Formula & Space group & System & Theory & Remark & Result \\
\hline
Ag1 Hf1 K1 Se1 Te2 & P21/m, #11 & Ag-site vacancy (V_Ag), in the growth that favours it most & r2SCAN+rVV10 with HSE06 band edges & - & E_form at the VBM (q = +1) 0.53 eV; E_form at the VBM (q = 0) 0.29 eV; E_form at the VBM (q = -1) 0.32 eV \\
Co1 Nb2 Ni3 & R-3m, #166 & - & r2SCAN meta-GGA & - & lowest zone-center optical phonon frequency (negative if imaginary) -25.47 1/cm \\
I2 La2 Mg1 N2 & I4/mmm, #139 & - & r2SCAN+rVV10 & - & abs(CQ) for Mg 28.2 MHz; highest Mg NQR frequency 8.45 MHz; zz component of the N electric-field-gradient tensor in its principal axis system -2.35 ×10²¹ V/m²; ηQ(N) 0.29; abs(CQ) for N 1.16 MHz; highest N NQR frequency 0.956 MHz \\
Ag3TaTe4 & P-43m & electrons & r2SCAN + spin-orbit coupling & The undoped crystal's own electrons and holes change the coefficient by 10 μV/K or more up to 10¹⁸ per cm³ at 900 K, and the second set's often at heavier doping and lower temperature too. Those values hang on the gap, and on giving electrons and holes the same relaxation time. r2SCAN usually makes a gap too narrow. HSE06 gives these bands a gap of 1.75 eV & thermoelectric power (TEP) at 600 K with doping of 1e+18 per cubic centimetre -693 uV/K; thermoelectric power (TEP) at 600 K with doping of 1e+19 per cubic centimetre -494 uV/K; thermoelectric power (TEP) at 600 K with doping of 1e+20 per cubic centimetre -297 uV/K; thermoelectric power (TEP) at 600 K with doping of 1e+21 per cubic centimetre -108 uV/K \\
Be in place of Ge or Si at the interface of Ge on Si(111) & - & 1.95×10¹⁴ per cm² & HSE06 hybrid DFT & - & energy of segregation from the silicon interior to the interface -1.23 eV; energy of segregation from the germanium interior to the interface 0.19 eV; E(impurity in Ge) − E(impurity in Si) -1.42 eV \\
CuZn2InSe4 & I-42m & - & r2SCAN meta-GGA & - & largest thickness-shear coupling k² 0.1 %; highest e31,f under substrate clamping 0.09 C/m2; energy-harvesting figure of merit FOM_max 0.1 GPa \\
Ni4 Sn2 Y3 & C2/m, #12 & - & r2SCAN meta-GGA & - & ε′(633 nm) -3.4; imaginary dielectric function ε2(633 nm) 17 \\
Ge2 Pt5 Sr1 & Immm, #71 & - & r2SCAN meta-GGA & - & ρλ along the worst axis 33.8 ×10⁻¹⁶ Ω m² \\
Au5 Ga1 Pd4 & C2/m, #12 & - & r2SCAN meta-GGA & - & absorption cross section per particle volume (C_abs/V) for a small sphere immersed in water, 400 to 700 nm 21 μm²/μm³; absorption cross section per particle volume (C_abs/V) for a small sphere immersed in water, 700 to 1350 nm 4.5 μm²/μm³ \\
stillwellite-type barium borophosphate & - & Ba-site vacancy (V_Ba) & r2SCAN with HSE06 band edges & - & double acceptor level (−/2−) above Ev 2.07 eV; double acceptor level (−/2−) below Ec 5.46 eV \\
C7H5Cl3O & P21/c, #14 & - & r2SCAN+rVV10 & - & mean atoms-in-molecules (AIM) charge on C 0.21 e; mean atoms-in-molecules (AIM) charge on H 0.08 e; mean atoms-in-molecules (AIM) charge on O -1.16 e; mean atoms-in-molecules (AIM) charge on Cl -0.22 e \\
As1 Cu3 O4 & P-43m, #215 & - & HSE06 + spin-orbit coupling & - & electron band mass 0.36 m_0 \\
Al1 Cu1 Mg30 O32 & P4/mmm, #123 & - & r2SCAN meta-GGA & - & heat of formation -2.90 eV/atom \\
Cd2WNbN4 & P-6m2 & at 7.5 GPa & r2SCAN meta-GGA & - & calculated VBM–CBM gap 0.00 eV \\
KTP-type KCr(PO4)F & - & - & r2SCAN+U & - & c-axis hole effective mass 6.7 m_0; hole effective mass along the b axis 12 m_0; hole effective mass along the a axis 26 m_0 \\
As1 Ca1 S1 Y1 & R3m, #160 & - & r2SCAN meta-GGA & - & minimum Y–As interatomic distance 2.83 angstrom; minimum Y–S interatomic distance 2.88 angstrom; minimum Ca–S interatomic distance 2.93 angstrom \\